DFT results

PdS (#131) / DFT-r2SCAN / K/μ 5.23 / speed of longitudinal sound waves 4.77 km/s / speed of sound (transverse waves) 1.86 km/s / mean sound speed 2.11 km/s / Debye temperature 236 K / amorphous limit of the lattice thermal conductivity 0.67 W/mK